Calculated properties

Sb in Ag at 285 °C and +0.6 GPa by PBEsol barriers and modes in the five-frequency model (remark: positive pressure is hydrostatic tension) -> log10 of the solute diffusion coefficient in cm²/s -15.61
Ag impurity in Rh at 750 °C and −0.5 GPa by PBEsol barriers and modes in the five-frequency model (remark: positive pressure is hydrostatic tension) -> log10 of the solute diffusion coefficient in cm²/s -20.76